## Al-terminated LiAlO<sub>2</sub> (101) (γ-LiAlO2 structure) with a Cu<sub>3</sub>Au (111) overlayer
r²SCAN+rVV10 with HSE06 band edges results
n-type SBH: 3.27 eV

## amorphous La0.9Hf0.1O1.55 on 4H-SiC
r²SCAN with hybrid band edges results
remark: a learned potential made the glass; this method failed a lab check: barrier for electrons
conduction-edge offset (barrier for electrons): 0.133 eV

## CrB (010)/ScNbO<sub>4</sub> (110) interface
r²SCAN+rVV10 with HSE06 band edges results
remark: this method failed a lab check: a barrier's change between two metals on one substrate
n-type SBH: 1.82 eV
p-type SBH: 3.31 eV

## a-Al<sub>0.8</sub>La<sub>0.2</sub>O<sub>1.5</sub>/GaN
r²SCAN with hybrid band edges results
remark: a learned potential made the glass; this method failed a lab check: barrier for electrons
conduction-edge offset (barrier for electrons): 2.34 eV

## P63/mmc Tl(10-10) on I4/mmm SnF4(001)
r²SCAN+rVV10 with HSE06 band edges results
remark: this method failed a lab check: a barrier's change between two metals on one substrate
n-type SBH: -0.01 eV
p-type SBH: 5.55 eV

## Cmcm ZrTe5(010) on Amm2 La4O4Se3(100)
r²SCAN+rVV10 with HSE06 band edges results
remark: this method failed a lab check: a barrier's change between two metals on one substrate
n-type SBH: 1.66 eV
p-type SBH: 0.565 eV

## LaCu<sub>2</sub> contact to CdZnTe<sub>2</sub> (001)
r²SCAN with HSE06 band edges results
remark: this method failed its lab check
n-type SBH: 0.14 eV
p-type SBH: 1.34 eV

## Ni<sub>2</sub>Si (100)/ZnAl<sub>2</sub>S<sub>4</sub> (100) interface
r²SCAN+rVV10 with HSE06 band edges results
remark: this method failed a lab check: a barrier's change between two metals on one substrate
n-type SBH: 1.38 eV
p-type SBH: 2.03 eV